{"compound": "MoNiSi", "space_group": "P21/m, No. 11", "method": "r²SCAN", "cell volume [Å³]": 226.4, "number of atoms in the cell": 18}
{"compound": "Pd7Sn", "space_group": "Fm-3m, No. 225", "method": "GGA-PBEsol", "cell volume (Z = 4) [Å³]": 483.3}
{"compound": "HgZn(SeCN)4", "space_group": "I-4", "method": "r²SCAN", "cell volume [Å³]": 622.7, "number of atoms in the cell": 28, "volume per atom [Å³]": 22.24}
{"compound": "half-Heusler HfPtSn", "method": "r2SCAN+D4", "cell volume [Å³]": 253.8, "number of atoms in the cell": 12}
{"compound": "Mg4CdHg5Te10", "space_group": "C2, No. 5", "method": "HSE", "cell volume [Å³]": 1388, "number of formula units Z": 2, "volume per atom [Å³]": 34.69}
{"compound": "ThNiAl", "space_group": "P-62m, No. 189", "method": "r²SCAN", "cell volume (9 atoms) [Å³]": 174.0}
{"compound": "Rb3AuCl2", "space_group": "I4/mmm, No. 139", "method": "HSE", "cell volume [Å³]": 475.8, "number of formula units Z": 2}
{"compound": "GaAlS2Se", "space_group": "Cm", "method": "SCAN+rVV10", "cell volume (Z = 2) [Å³]": 225.3}
{"compound": "Sc2CuRh3Si4", "space_group": "C222", "method": "HSE", "cell volume (20 atoms) [Å³]": 302.5}
{"compound": "CaAg2Ge2", "space_group": "Fmmm, No. 69", "method": "HSE", "cell volume [Å³]": 412.4, "number of atoms in the cell": 20}
{"compound": "Ir2Be3", "space_group": "P-3m1, No. 164", "method": "r²SCAN", "cell volume (5 atoms) [Å³]": 59.55, "volume per atom [Å³]": 11.91}
{"compound": "MoPd3", "space_group": "R-3m, No. 166", "method": "MACE-MPA-0 (machine-learned potential)", "cell volume (hexagonal axes) [Å³]": 184.3, "number of atoms in the cell": 12, "volume per atom [Å³]": 15.36}
{"compound": "PtSe", "space_group": "P42/mmc, No. 131", "method": "r²SCAN", "cell volume (Z = 2) [Å³]": 86.60}
{"compound": "MgNb2O6", "space_group": "P42/mnm, No. 136", "method": "MACE-MPA-0 (machine-learned potential)", "cell volume [Å³]": 214.3, "number of formula units Z": 2, "volume per atom [Å³]": 11.91}
{"compound": "MgAu2Al", "space_group": "Fm-3m, No. 225", "method": "GGA-PBEsol", "cell volume (16 atoms) [Å³]": 265.0, "volume per atom [Å³]": 16.56}
{"compound": "SrRu2GeAs", "space_group": "I4mm, No. 107", "method": "GGA-PBEsol", "cell volume [Å³]": 186.5, "number of formula units Z": 2}